{"formula": "Ti4W2Ge5", "sg": "Ibam, No. 72", "xc": "DFT (r2SCAN)", "ΔE_f [eV per atom]": -0.44}
{"formula": "Al2Si4O10(O2)", "sg": "P-1, No. 2", "xc": "r²SCAN+rVV10", "ΔE_f [eV per atom]": -2.90}
{"formula": "BaSr2Au3O6", "sg": "C2/m, No. 12", "xc": "DFT-PBEsol", "ΔE_f [eV per atom]": -1.42}
{"formula": "SrGaSi", "sg": "Pmmm, No. 47", "xc": "r²SCAN+SOC", "ΔE_f [eV per atom]": -0.56}
{"formula": "BaAu2Si2", "sg": "Fddd, No. 70", "xc": "DFT (r2SCAN)", "ΔE_f [eV per atom]": -0.49}
{"formula": "Sr3Ca7Ag4", "sg": "C2/m, No. 12", "xc": "DFT (r2SCAN)", "ΔE_f [eV per atom]": -0.15}
{"formula": "Ca4Au2Bi5", "sg": "P2/m, No. 10", "xc": "r²SCAN+rVV10", "ΔE_f [eV per atom]": -0.68}
{"formula": "CaLa4Y2", "sg": "R-3m, No. 166", "xc": "DFT (r2SCAN)", "ΔE_f [eV per atom]": 0.01}
{"formula": "Rb2MgHgF6", "sg": "Fm-3m, No. 225", "xc": "PBEsol+D3", "ΔE_f [eV per atom]": -2.69}
{"formula": "KNaLiBaInTe3", "sg": "P3m1, No. 156", "xc": "DFT (r2SCAN)", "ΔE_f [eV per atom]": -1.18}
{"formula": "Ca2Zn2As3", "sg": "C2/m, No. 12", "xc": "DFT (r2SCAN)", "ΔE_f [eV per atom]": -0.94}
{"formula": "Ca2ScIn3O8", "sg": "Cm, No. 8", "xc": "hybrid DFT (HSE06)", "ΔE_f [eV per atom]": -2.39}